r2SCAN predicts that La2 Pt6 Si1 in P-3m1, trigonal has a resistivity times mean free path along worst axis of 26.0 ×10⁻¹⁶ Ω m².
r2SCAN predicts that Ta3Si in Pnma has a resistivity times mean free path along worst axis of 47.9 ×10⁻¹⁶ Ω m².
r2SCAN gives Au1 B1 Pd3 in Amm2, orthorhombic a resistivity times mean free path along worst axis of 10.9 ×10⁻¹⁶ Ω m².
r2SCAN gives Mg2ZnIn3 in Cm a resistivity times mean free path along worst axis of 11.2 ×10⁻¹⁶ Ω m².